{"compound": "Mn1 W1", "space_group": "R3̄m, no. 166", "method": "GGA-PBE", "remark": "not the ground state; doubtful", "magnetic moment [μB per formula unit]": 1.17}
{"compound": "Eu1 I1 O4 Sb2", "space_group": "P4/mmm, no. 123", "method": "HSE", "remark": "other calculations of this phase find no net moment", "magnetic moment [μB per formula unit]": 6.0}
{"compound": "Cr1 O2 Sc1", "space_group": "R3̄m, no. 166", "method": "r2SCAN+U", "magnetic moment [μB per formula unit]": 0.00}
{"compound": "Ni1 Pd1", "space_group": "R3̄m, no. 166", "method": "GGA-PBEsol", "magnetic moment [μB per formula unit]": 1.06}
{"compound": "F1 Se2 Tl2 V1", "space_group": "P2₁/m, no. 11", "method": "r²SCAN", "magnetic moment [μB per formula unit]": 2.00}
{"compound": "F6 Ge1 Hg1 Rb1", "space_group": "I4/mmm, no. 139", "method": "HSE", "magnetic moment [μB per formula unit]": 0.00}
{"compound": "I3 V1", "space_group": "C2/m, no. 12", "method": "HSE06+D3(BJ)", "remark": "another spin order may be lower", "magnetic moment [μB per formula unit]": 2.0}
{"compound": "Ge1 Mn4 S8", "space_group": "F222, no. 22", "method": "r²SCAN", "magnetic moment [μB per formula unit]": 0.00}